Computed values

Crystal  Symmetry  System  Theory  Remark  Result  experiment
AlP(110) (F-43m) covered by Fe2B(211) (I4/mcm)  -  -  r2SCAN+rVV10 with HSE06 band edges  this method failed a lab check: a barrier's change between two metals on one substrate  electron barrier 0.507 eV; hole barrier 1.76 eV  -
MnPt  P4/mmm  -  PBE0  -  spin moment of Mn 4.31 μB  ordered moment 4.3 μB (for Mn, atomically ordered)
MnTe(0001) (P6_3/mmc) covered by Au(110) (Fm-3m)  -  -  r2SCAN+rVV10  this method failed a lab check: work of separation  work of separation 1.40 J/m²  -
Mg2Cd3TeS4(100) surface  I-4m2, tetragonal  terminated by Mg2Cd3TeS4 over Mg2Cd3TeS4, from the bulk band edges  DFT-HSE06  -  surface electron affinity 3.9 eV  -
AgCu  P21/m  +1.5% uniaxial strain along [001]  DFT-r2SCAN  -  density of states within about 0.2 eV of the Fermi level 0.292 states/eV per atom; energy relative to the unstrained cell 0.941 meV/atom; uniaxial stress, positive in tension 1.282 GPa  -
SrMg2Sb2O8  R-3  +0.75% biaxial strain in the (0001) plane  DFT-r2SCAN  -  volume 13 Å³ per atom  -
SrMgPtGe2  I-4m2, tetragonal  -  r2SCAN+D3(BJ)-ATM  -  formation energy -0.7 eV per atom  -
Tl6SeS2  P31m, trigonal  -  HSE06+D3  -  bulk modulus in HSE06 25 GPa; shear modulus in HSE06 12 GPa; Young's modulus in HSE06 32 GPa; mean sound speed 1.3 km/s; shear modulus of the softest plane and direction 6.9 GPa  -